Cd3TeO6 (space group R3); DFT (r2SCAN); electronic contribution to the dielectric constant from r2SCAN: 4.37
ZnSi<sub>3</sub>As<sub>2</sub> (space group I-4m2, #119); r2SCAN+D4; net magnetization: 0.00 μ_B/atom
NaInO<sub>4</sub>H<sub>4</sub> (space group P1, #1); hybrid DFT (HSE06); theoretical minimum direct band gap: 4.89 eV
VPdLiO<sub>4</sub> (space group Imma, #74); r2SCAN+U; net magnetization: 0.00 μ_B/atom
Mo2NbCN2 (space group P3m1); DFT (PBEsol); lowest ω<sub>opt</sub>(Γ) (< 0 if imaginary): 159.2 1/cm; ab-plane electron-phonon resistivity at 300 K: 23.97 μΩ-cm; phonon contribution to the c-axis resistivity at 300 K: 34.16 μΩ-cm; total EPC strength λ: 0.544; electronic mean free path at T = 300 K: 6.318 nm
Gd<sub>2</sub>LiSbO<sub>6</sub> (space group P2<sub>1</sub>/c, #14); DFT (PBE); ρ: 7.15 g/cm^3; energy relative to competing phases: 27 meV per atom; energy of cohesion: 5.62 eV per atom
WTaCr<sub>2</sub>O<sub>8</sub> (space group P2, #3); DFT (r2SCAN); maximum on-site magnetic moment: 2.57 μB; net magnetization: 0.64 T; energy advantage of parallel spin alignment over the best alternative arrangement: 18 meV per magnetic atom
Ga<sub>3</sub>InPAs<sub>3</sub> (space group Pm, #6), uniaxially strained by -1.5% along [010]; MACE-MPA-0+D3(BJ) (machine-learned potential); cell volume per atom: 23.5 Å^3/atom
LuAgAl (space group P-62m); DFT (r2SCAN); ρ: 8.50 g/cm^3; energy of cohesion: 4.01 eV per atom; total density of states (TDOS) at E<sub>F</sub>: 0.529 per eV per atom
Pb<sub>2</sub>CaSrS<sub>4</sub> (space group P2<sub>1</sub>/m, #11); DFT (r2SCAN); CBM effective mass: 0.25 m_0
W<sub>2</sub>LiP<sub>3</sub> (space group P6<sub>3</sub>/mmc, #194), (0001) face, differently terminated; DFT (PBE); surface formation energy: 1.06 J m-2
rock salt BaTe (space group Fm-3m, #225), +2% biaxial strain parallel to (001), zero out-of-plane strain; DFT (PBEsol) (remark: doubtful); CBM effective mass: 0.36 m_0
Ti<sub>2</sub>BiLiO<sub>6</sub> (space group R3, #146); hybrid DFT (HSE06); electronic dielectric constant: 5.38; lowest zone-center optical phonon frequency: 98 1/cm; highest zone-centre phonon wavenumber with the longitudinal-optical (LO) correction: 845 1/cm
TaSeS (space group P3m1, #156); r2SCAN+rVV10; net magnetization: 0.00 μ_B/atom
Ag<sub>2</sub>BaSb<sub>2</sub> (space group I4/mmm, #139); r2SCAN+rVV10; net magnetization: 0.00 μ_B/atom
Ga<sub>8</sub>Au (space group I4/mmm, #139); DFT (r2SCAN); ΔH<sub>f</sub>: 0.09 eV per atom
Al<sub>2</sub>RuTa (space group I-4m2, #119); DFT (PBEsol); Debye characteristic temperature from elastic data: 356.4 K
CsPF<sub>6</sub> (space group R-3m, #166); evGW0 from PBE; minimum vertical QP gap in eigenvalue-only self-consistent GW with fixed W (evGW0): 13.41 eV
Ge<sub>2</sub>ICl<sub>7</sub> (space group Cm, #8); rev-vdW-DF2; cell volume per atom: 31.6 Å^3/atom
Sr<sub>3</sub>KGeCl<sub>3</sub> (space group Pm-3m, #221); DD-r2SCANH with spin-orbit coupling; theoretical energy band gap: 0.59 eV
MnCo6 (space group R-3); DFT (r2SCAN); cell volume per atom: 11.2 Å^3/atom
AlScN<sub>2</sub> (space group P-4m2, #115), +0.75% biaxial strain parallel to (100); DFT (PBEsol); CBM effective mass: 0.62 m_0
HgTi (space group P4/mmm, #123); DFT (r2SCAN); maximum on-site magnetic moment: 0.95 μB; net magnetization: 0.00 T; absolute spin polarisation at the Fermi level: 0.0 %; energy advantage of parallel spin alignment over the best alternative arrangement: -4 meV per magnetic atom
HgLiOCl (space group Pmma, #51); DFT (PBE); ρ: 5.66 g/cm^3; energy relative to competing phases: -7 meV per atom; energy of cohesion: 2.69 eV per atom
ilmenite NaSbO<sub>3</sub>; HSE06@PBE; theoretical smallest valence-to-conduction band gap at the same k-point: 4.700 eV; vs expt.: band gap 3.6 eV (ilmenite)
pyrite-type MnSe<sub>2</sub> (space group Pa-3, #205); r2SCAN+rVV10; ρ: 5.48 g/cm^3; energy relative to competing phases: 50 meV per atom; energy of cohesion: 3.59 eV per atom
TiZrS<sub>4</sub> (space group P2/m, #10); r2SCAN+rVV10; ρ: 3.51 g/cm^3; energy relative to competing phases: 23 meV per atom; energy of cohesion: 5.50 eV per atom
CoLiAs (space group P4/nmm, #129); DFT (r2SCAN); ρ: 5.56 g/cm^3
YLiS<sub>2</sub> (space group R-3m, #166); WC; cell volume per atom: 19.8 Å^3/atom
rhombohedral In<sub>2</sub>O<sub>3</sub>; DFT (LDA) (remark: doubtful: it includes the strain energy of another functional's geometry); ΔH<sub>f</sub>: -1.87 eV per atom; vs expt.: formation enthalpy -925.92 kJ/mol (α, 298 K)
Al<sub>2</sub>InAs<sub>3</sub> (space group I-4m2, #119); DFT (PBEsol); lowest ω<sub>opt</sub>(Γ) (< 0 if imaginary): 60.47 1/cm; orientation-averaged phonon thermal conductivity at 300 K: 18.58 W/m·K; phonon thermal conductivity κ<sub>ph</sub> in the plane normal to c at 300 K: 21.16 W/m·K; lattice thermal conductivity (κ<sub>xx</sub> + κ<sub>yy</sub> + κ<sub>zz</sub>)/3 at 300 K with one isotope per element: 18.61 W/m·K
InAu<sub>5</sub>La (space group I-4m2, #119); DFT (r2SCAN); net magnetization: 0.00 μ_B/atom